At the ensemble Monte Carlo (on r²SCAN's valleys corrected by HSE06) level, ThS2 [P-3m1] (bands: hse06, direction: fastest, kelvin: 300, field: 100, length: 50) (remark: with imaginary phonons left out) shows an electron vd (100 kV/cm) of 0.09 10⁷ cm/s, an electron ⟨E⟩ at 100 kV/cm of 0.063 eV, an average electron velocity over the first 50 nm at 100 kV/cm of 0.09 10⁷ cm/s and a MC-simulated electron mobility μn along the applied field of 11 cm² V⁻¹ s⁻¹.